Fe$_2$CuZn (space group Cmm2) by r2SCAN meta-GGA (remark: metallic, and in good metals electrons carry most of the heat) -> bulk over shear modulus 2.67, longitudinal sound speed 5.21 km/s, transverse sound speed 2.60 km/s, mean sound speed 2.92 km/s, Debye temperature 378 K, minimum lattice thermal conductivity 1.1 W/(m K)
Sn$_5$AsSe$_4$ (space group I4/m) by r²SCAN+rVV10 (remark: metallic, and in good metals electrons carry most of the heat) -> bulk over shear modulus 2.16, longitudinal sound speed 3.84 km/s, transverse sound speed 2.05 km/s, mean sound speed 2.29 km/s, Debye temperature 230 K, minimum lattice thermal conductivity 0.50 W/(m K)